Simulation summary

| crystal | symmetry | method | result |
|---|---|---|---|
| orthorhombic Sc6Ba5O14 | Cmc21, #36 | r²SCAN | density of states effective mass for electrons 0.53 m0; 300 K effective density of conduction-band states NC 9.7e+18 per cm³; CB1–CB2 separation 0.72 eV; hole effective mass 19 m0; hole density-of-states effective mass 14 m0; effective density of states at the valence band edge at 300 K 1.3e+21 per cm³ |
| rhombohedral Gd2C3N6 | R-3c, #167 | r²SCAN | density of states effective mass for electrons 43 m0; 300 K effective density of conduction-band states NC 7.1e+21 per cm³; E(next same-spin CB) − E(lowest CB) 0.00 eV; hole effective mass 3.1 m0; hole density-of-states effective mass 9.4 m0; effective density of states at the valence band edge at 300 K 7.2e+20 per cm³ |